Within DFT-HSE06, an Au-on-Pt substitution (Au_Pt) in Ba-Pt-Zn compound Ba2PtZn2 [C2/m] (on 1 of 6 sublattice sites) is found to have a density of states within about 0.4 eV of the Fermi level of 0.568 states/eV per atom.

Within r2SCAN-L, Pt5SSe8Te [P3m1] (remark: doubtful) is found to have a density of states within about 0.4 eV of the Fermi level of 0.279 states/eV per atom.

NbRhCo2Ni2 [Imm2] was studied in DFT-r2SCAN, where its density of states within about 0.4 eV of the Fermi level equals 0.940 states/eV per atom, its spin polarisation near the Fermi level equals -50.51 %, its highest zone-centre vibration of the computed cell equals 401.8 cm⁻¹, its largest spin moment on one atom equals 1.769 μB and its energy of mixing from NbRhNi4 and NbRhCo4 in the F-43m structure equals 24.26 meV/atom.

Within DFT (LDA), magnesium cadmium copper oxide (MgCdCu4O6) [Pmm2] is found to have a density of states within about 0.4 eV of the Fermi level of 0.336 states/eV per atom.

Pt2SSe7Ta2 [P3m1] was studied in OFR2, where its density of states within about 0.4 eV of the Fermi level equals 0.337 states/eV per atom.

Mo6PtAl [P-4m2] was studied in DFT-PBEsol, where its density of states within about 0.4 eV of the Fermi level equals 0.749 states/eV per atom.

Within DFT-PBEsol, In substituting for Ru in RuB2 [Pmmn] (1 in 8) is found to have a density of states within about 0.4 eV of the Fermi level of 0.301 states/eV per atom.

Within DFT-r2SCAN, Ca substituting for Sc in CrB-type ScSi [Cmcm] (1 in 14) is found to have a density of states within about 0.4 eV of the Fermi level of 0.487 states/eV per atom.

CrS5SeTa2 [Cm] was studied in DFT-r2SCAN, where its density of states within about 0.4 eV of the Fermi level equals 0.294 states/eV per atom, its spin polarisation near the Fermi level equals -96.52 % and its largest spin moment on one atom equals 2.260 μB.

A Ru-on-Ir substitution (Ru_Ir) in Sc-Ir-Ag compound Sc2IrAg [P4/mmm] (on 1 of 8 sublattice sites) was studied in DFT-PBEsol, where its density of states within about 0.4 eV of the Fermi level equals 0.612 states/eV per atom.

Nb4S3Se3 [Pm] (superlattice period 1 + 1) was studied in HSEsol+SOC (remark: doubtful: the cell's symmetry or starting geometry may have kept it from a lower structure), where its density of states within about 0.4 eV of the Fermi level equals 0.341 states/eV per atom.

Within OFR2, a neutral Mo vacancy (V_Mo) in Ti-Nb-Mo-Al compound TiNbMo2Al12 [I4/mmm] (32 atoms per supercell) is found to have a density of states within about 0.4 eV of the Fermi level of 0.284 states/eV per atom.

Within HSE12, S3TaTe [Ama2] is found to have a density of states within about 0.4 eV of the Fermi level of 0.166 states/eV per atom.

Within HLE17, the Ta-V-Rh-Ni compound TaV2Rh3Ni6 [C2/m] is found to have a density of states within about 0.4 eV of the Fermi level of 0.927 states/eV per atom.

Within DFT-PBEsol, a Nb-on-Ta substitution (Nb_Ta) (next to 6 Ir, 5 Si and 4 Ta) in zirconium tantalum iridium silicide (ZrTa3Ir4Si4) [Pm] (on 1 of 6 sublattice sites) is found to have a density of states within about 0.4 eV of the Fermi level of 0.418 states/eV per atom.

Within DFT (LDA), MnFe2Al4 [R-3m] (at 5 GPa) (remark: doubtful) is found to have a density of states within about 0.4 eV of the Fermi level of 0.498 states/eV per atom and a largest spin moment on one atom of 2.574 μB.

Within rev-vdW-DF2, molybdenum tin telluride (MoSn3Te8) [P3m1] (remark: doubtful) is found to have a density of states within about 0.4 eV of the Fermi level of 0.636 states/eV per atom and a largest spin moment on one atom of 1.952 μB.

Ni3Sn-type InTi3 was studied in HSE03, where its density of states within about 0.4 eV of the Fermi level equals 0.819 states/eV per atom.

SiSe2 [P41212] was studied in DFT-PBEsol, where its density of states within about 0.4 eV of the Fermi level equals 0.210 states/eV per atom and its highest zone-centre vibration of the computed cell equals 380.3 cm⁻¹.

Within DFT-HSE06, Mo2As2P [Amm2] is found to have a density of states within about 0.4 eV of the Fermi level of 0.211 states/eV per atom.

Ni12AlSb3 [P4/mmm] (on the lattice of Ni12AlAs3) was studied in DFT-PBEsol, where its density of states within about 0.4 eV of the Fermi level equals 0.587 states/eV per atom, its shear modulus (Hill average) equals 119.5 GPa, its Young's modulus (Hill average) equals 316.0 GPa, its elastic constant C11 equals 422.4 GPa, its elastic constant C12 equals 236.4 GPa and its elastic constant C13 equals 235.9 GPa.

Within DFT-PBEsol, an Y-on-Nb substitution (Y_Nb) in D022 NbPd3 (on 1 of 9 sublattice sites) is found to have a density of states within about 0.4 eV of the Fermi level of 0.476 states/eV per atom.

A neutral Y vacancy in CaYNi2As2 [P63/mmc] (36-atom cell) was studied in AM05, where its density of states within about 0.4 eV of the Fermi level equals 0.649 states/eV per atom.

Within optB88-vdW, substitutional Sr (Sr_Bi) in rhombohedral Bi [R-3m] (on 1 of 32 sublattice sites) is found to have a density of states within about 0.4 eV of the Fermi level of 0.284 states/eV per atom.